First-principles data

- Mg8Au [#139]: r²SCAN states at Fermi level with spin-orbit coupling 0.36 per eV per atom